Computed values

SrPt2SnSb (space group P4/nmm, tetragonal)
functional: DFT-r2SCAN
EFG Vzz (Sr): 0.96 ×10²¹ V/m²
(Vxx − Vyy)/Vzz at the Sr site: 0.00
magnitude of the Sr quadrupole coupling constant: 7.08 MHz
highest pure quadrupole resonance frequency of strontium: 1.18 MHz
EFG Vzz (Sn): -9.87 ×10²¹ V/m²
(Vxx − Vyy)/Vzz at the Sn site: 0.00

Ir4SiP (space group P4/mmm, tetragonal)
functional: DFT-r2SCAN
EFG Vzz (Si): -0.05 ×10²¹ V/m²
EFG Vzz (P): 0.19 ×10²¹ V/m²
(Vxx − Vyy)/Vzz at the P site: 0.00